{"formula": "M'-TaYO4", "sg": "P2/c", "xc": "DD-RSH-CAM with spin-orbit coupling", "computed DD-RSH-CAM Eg(min. direct) − Eg(fundamental) [eV]": 0.45}
{"formula": "TlInCl2", "sg": "R-3m", "xc": "DD-RSH-CAM with spin-orbit coupling", "computed DD-RSH-CAM Eg(min. direct) − Eg(fundamental) [eV]": 0.02}
{"formula": "CdSiN2", "sg": "I-42d", "xc": "DD-RSH-CAM with spin-orbit coupling", "computed DD-RSH-CAM Eg(min. direct) − Eg(fundamental) [eV]": 0.62}
{"formula": "half-Heusler MgLiP", "xc": "DD-RSH-CAM", "computed DD-RSH-CAM Eg(min. direct) − Eg(fundamental) [eV]": 1.11}
{"formula": "Na3AgS2", "sg": "Ibam", "xc": "DD-RSH-CAM with spin-orbit coupling", "computed DD-RSH-CAM Eg(min. direct) − Eg(fundamental) [eV]": 0.40}
{"formula": "Cd2P2Se6", "sg": "R-3", "xc": "DD-RSH-CAM with spin-orbit coupling", "computed DD-RSH-CAM Eg(min. direct) − Eg(fundamental) [eV]": 0.21}
{"formula": "hexagonal ZnTe", "sg": "P63mc", "xc": "DD-RSH-CAM with spin-orbit coupling", "computed DD-RSH-CAM Eg(min. direct) − Eg(fundamental) [eV]": 0.00}
{"formula": "BaHgSnS4", "sg": "Ama2", "xc": "DD-RSH-CAM with spin-orbit coupling", "computed DD-RSH-CAM Eg(min. direct) − Eg(fundamental) [eV]": 0.00}
{"formula": "BiAg3Cl6", "sg": "R-3", "xc": "DD-RSH-CAM with spin-orbit coupling", "computed DD-RSH-CAM Eg(min. direct) − Eg(fundamental) [eV]": 0.16}
{"formula": "Ga3PSe3", "sg": "C2221", "xc": "DD-RSH-CAM with spin-orbit coupling", "computed DD-RSH-CAM Eg(min. direct) − Eg(fundamental) [eV]": 0.00}
{"formula": "Al2BeO4", "sg": "R32", "xc": "DD-RSH-CAM", "computed DD-RSH-CAM Eg(min. direct) − Eg(fundamental) [eV]": 0.14}